DFT results

When Dy3SbO3 (space group C2/m) is calculated with DFT-r2SCAN (remark: 4f levels left out), the hydrostatic pressure coefficient of the energy gap is 13.3 meV/GPa, the calculated derivative of the band gap with respect to ln V is -1.45 eV, the calculated a_V (lowest direct gap) is -1.62 eV and the B is 109 GPa. When GaInSr2Te5 (space group Cmc2_1) is calculated with r2SCAN+rVV10, the hydrostatic pressure coefficient of the energy gap is -43.1 meV/GPa, the calculated derivative of the band gap with respect to ln V is 1.48 eV, the calculated a_V (lowest direct gap) is 0.66 eV and the B is 34.4 GPa. When struvite-type KMgAsO4·6H2O is calculated with r2SCAN+rVV10, the hydrostatic pressure coefficient of the energy gap is 92.8 meV/GPa, the calculated derivative of the band gap with respect to ln V is -3.79 eV, the calculated a_V (lowest direct gap) is -4.60 eV and the B is 40.8 GPa. When TaCr2LaBa2O8 (space group P4/mmm) is calculated with r2SCAN+U, the hydrostatic pressure coefficient of the energy gap is -54.5 meV/GPa, the calculated derivative of the band gap with respect to ln V is 7.14 eV, the calculated a_V (lowest direct gap) is 7.14 eV, the log-log slope of magnetic moment versus volume is 0.42 and the B is 131 GPa. We ran DFT-r2SCAN on TaBaF7 (space group P2_1/m) and found that its hydrostatic pressure coefficient of the energy gap is 1.5 meV/GPa, its calculated derivative of the band gap with respect to ln V is -0.07 eV and its B is 43.8 GPa. We ran r2SCAN+rVV10 on C12H12CuN2O6 (space group Cc) and found that its hydrostatic pressure coefficient of the energy gap is -3.3 meV/GPa, its calculated derivative of the band gap with respect to ln V is 0.07 eV, its calculated a_V (lowest direct gap) is -0.12 eV and its B is 22.5 GPa. When La2BaO4 (space group Cmcm) is calculated with DFT-r2SCAN, the hydrostatic pressure coefficient of the energy gap is -34.1 meV/GPa, the calculated derivative of the band gap with respect to ln V is 3.36 eV, the calculated a_V (lowest direct gap) is 2.90 eV and the B is 98.4 GPa. When IrSbS (space group Pca2_1) is calculated with DFT-r2SCAN, the hydrostatic pressure coefficient of the energy gap is -11.7 meV/GPa, the calculated derivative of the band gap with respect to ln V is 1.79 eV, the calculated a_V (lowest direct gap) is 0.84 eV and the B is 153 GPa.